* ordered Hf0.5Zr1.5Sn (P-4m2), 119Sn Mössbauer spectrum: r²SCAN isomer shift against CaSnO3 or SnO2 (Sn) 1.64 mm/s, quadrupole splitting (Sn) 0.29 mm/s, field gradient's asymmetry (Sn) 0.26